First-principles data

According to r2SCAN meta-GGA, BaCaZr$_2$O$_6$ (P4/mmm, #123) has a magnitude of e²qQ/h at the Ca site of 0.114 MHz, a frequency of the uppermost Ca NQR line of 0.025 MHz, a principal EFG component V$_{zz}$ at the Zr site of -0.24 ×10²¹ V/m², a quadrupole asymmetry parameter for zirconium of 0.00, a magnitude of e²qQ/h at the Zr site of 1.02 MHz and a frequency of the uppermost Zr NQR line of 0.305 MHz.
According to r²SCAN+U+rVV10, KHgMnCl$_5$ (C2/c, #15) has a magnitude of e²qQ/h at the Mn site of 12.2 MHz and a frequency of the uppermost Mn NQR line of 3.40 MHz.
At the r²SCAN+U level, MgNi$_2$O$_4$ (I4$_1$/a, #88) shows a magnitude of e²qQ/h at the Ni site of 18.1 MHz, a frequency of the uppermost Ni NQR line of 9.13 MHz, a principal EFG component V$_{zz}$ at the O site of -6.01 ×10²¹ V/m², a quadrupole asymmetry parameter for oxygen of 0.73, a magnitude of e²qQ/h at the O site of 3.72 MHz and a frequency of the uppermost O NQR line of 1.03 MHz.
At the r2SCAN meta-GGA level, BaCa2Mg3 (P4/mmm) shows a magnitude of e²qQ/h at the Ca site of 0.566 MHz and a frequency of the uppermost Ca NQR line of 0.121 MHz.
According to r2SCAN meta-GGA, La8CuIn2 (C2/m) has a magnitude of e²qQ/h at the In site of 111 MHz and a frequency of the uppermost In NQR line of 17.5 MHz.
At the r2SCAN meta-GGA level, Cs3BaMg2F9 (P-3m1) shows a magnitude of e²qQ/h at the Mg site of 0.863 MHz and a frequency of the uppermost Mg NQR line of 0.259 MHz.
At the r2SCAN meta-GGA level, SrCu4Sn2 (I4/mcm) shows a magnitude of e²qQ/h at the Cu site of 12.2 MHz, a frequency of the uppermost Cu NQR line of 6.44 MHz, a principal EFG component V$_{zz}$ at the Sn site of -8.11 ×10²¹ V/m² and a quadrupole asymmetry parameter for tin of 0.05.
According to r2SCAN meta-GGA, Sr$_3$Co$_4$Si$_4$ (I$\bar{4}$3m, #217) has a magnitude of e²qQ/h at the Co site of 9.15 MHz, a frequency of the uppermost Co NQR line of 1.96 MHz, a principal EFG component V$_{zz}$ at the Si site of -3.43 ×10²¹ V/m² and a quadrupole asymmetry parameter for silicon of 0.00.
According to r2SCAN meta-GGA, BaNi$_2$Al (Pmmn, #59) has a magnitude of e²qQ/h at the Ni site of 17.6 MHz, a frequency of the uppermost Ni NQR line of 9.16 MHz, a principal EFG component V$_{zz}$ at the Al site of 3.79 ×10²¹ V/m², a quadrupole asymmetry parameter for aluminum of 0.16, a magnitude of e²qQ/h at the Al site of 13.4 MHz and a frequency of the uppermost Al NQR line of 4.01 MHz.
According to r2SCAN meta-GGA, Zr$_2$MnNi$_3$ (P6$_3$/mmc, #194) has a magnitude of e²qQ/h at the Mn site of 25.9 MHz, a frequency of the uppermost Mn NQR line of 7.76 MHz, a principal EFG component V$_{zz}$ at the Ni site of 1.26 ×10²¹ V/m², a quadrupole asymmetry parameter for nickel of 0.83, a magnitude of e²qQ/h at the Ni site of 4.92 MHz and a frequency of the uppermost Ni NQR line of 2.73 MHz.
At the r²SCAN+U level, Rb$_2$NiO$_2$ (I4/mmm, #139) shows a magnitude of e²qQ/h at the Ni site of 2.39 MHz, a frequency of the uppermost Ni NQR line of 1.20 MHz, a principal EFG component V$_{zz}$ at the O site of -0.33 ×10²¹ V/m², a quadrupole asymmetry parameter for oxygen of 0.00, a magnitude of e²qQ/h at the O site of 0.202 MHz and a frequency of the uppermost O NQR line of 0.061 MHz.
At the r2SCAN meta-GGA level, Ni₂Pt₄ScTa (No. 25) shows a magnitude of e²qQ/h at the Ta site of 511 MHz and a frequency of the uppermost Ta NQR line of 106 MHz.
According to r2SCAN meta-GGA, Ca2Pd5Zn2Ga (P4/mbm) has a magnitude of e²qQ/h at the Zn site of 12.8 MHz, a frequency of the uppermost Zn NQR line of 3.82 MHz, a principal EFG component V$_{zz}$ at the Ga site of 0.75 ×10²¹ V/m², a quadrupole asymmetry parameter for gallium of 0.00, a magnitude of e²qQ/h at the Ga site of 3.10 MHz and a frequency of the uppermost Ga NQR line of 1.55 MHz.
At the r2SCAN meta-GGA level, Nb2CuIn (P4/mmm) shows a magnitude of e²qQ/h at the Cu site of 21.4 MHz, a frequency of the uppermost Cu NQR line of 10.7 MHz, a principal EFG component V$_{zz}$ at the In site of -13.3 ×10²¹ V/m², a quadrupole asymmetry parameter for indium of 0.00, a magnitude of e²qQ/h at the In site of 249 MHz and a frequency of the uppermost In NQR line of 41.4 MHz.
According to r2SCAN meta-GGA, Zr$_2$Co$_3$Zn (R$\bar{3}$m, #166) has a magnitude of e²qQ/h at the Co site of 23.6 MHz, a frequency of the uppermost Co NQR line of 5.05 MHz, a principal EFG component V$_{zz}$ at the Zn site of -2.48 ×10²¹ V/m², a quadrupole asymmetry parameter for zinc of 0.00, a magnitude of e²qQ/h at the Zn site of 7.33 MHz and a frequency of the uppermost Zn NQR line of 2.20 MHz.
At the r2SCAN meta-GGA level, Sr$_2$ScIr$_4$Sn$_3$ (P$\bar{4}$m2, #115) shows a magnitude of e²qQ/h at the Sc site of 10.1 MHz and a frequency of the uppermost Sc NQR line of 2.16 MHz.
At the r2SCAN meta-GGA level, Nb$_2$V$_3$Cr (R$\bar{3}$m, #166) shows a magnitude of e²qQ/h at the V site of 1.96 MHz, a frequency of the uppermost V NQR line of 0.417 MHz, a principal EFG component V$_{zz}$ at the Cr site of 2.21 ×10²¹ V/m², a quadrupole asymmetry parameter for chromium of 0.00, a magnitude of e²qQ/h at the Cr site of 8.00 MHz and a frequency of the uppermost Cr NQR line of 4.00 MHz.
According to r²SCAN+rVV10, C$_{15}$H$_{17}$ClO (P2$_1$, #4) has a magnitude of e²qQ/h at the Cl site of 67.6 MHz and a frequency of the uppermost Cl NQR line of 33.9 MHz.
At the r²SCAN+rVV10 level, C$_{11}$H$_8$Cl$_4$N$_3$ORe (P$\bar{1}$, #2) shows a magnitude of e²qQ/h at the O site of 4.64 MHz and a frequency of the uppermost O NQR line of 1.38 MHz.
At the r²SCAN+U level, CsRb$_2$NpBr$_6$ (P2$_1$/c, #14) shows a magnitude of e²qQ/h at the Rb site of 8.27 MHz and a frequency of the uppermost Rb NQR line of 4.36 MHz.
At the r2SCAN meta-GGA level, Mn$_2$Pt$_5$Al (Pbam, #55) shows a magnitude of e²qQ/h at the Al site of 5.99 MHz and a frequency of the uppermost Al NQR line of 1.80 MHz.
At the r²SCAN+U level, InCrO$_3$ (Pnma, #62) shows a magnitude of e²qQ/h at the Cr site of 8.46 MHz and a frequency of the uppermost Cr NQR line of 4.27 MHz.
At the r²SCAN+rVV10 level, C2H8Cl2MnN4O2 (Iba2) shows a magnitude of e²qQ/h at the Cl site of 9.30 MHz and a frequency of the uppermost Cl NQR line of 4.83 MHz.
At the r2SCAN meta-GGA level, Sc$_2$NbRh$_5$ (Pbam, #55) shows a magnitude of e²qQ/h at the Nb site of 26.7 MHz and a frequency of the uppermost Nb NQR line of 4.18 MHz.